Task: estimate the r²SCAN result for CsCl-type RuV.
Answer: heat of formation -0.31 eV per atom

Q: What does r2SCAN+U give for Co2F6Fr (space group Imma, orthorhombic)?
A: The cell volume per atom is 15.7 Å^3/atom.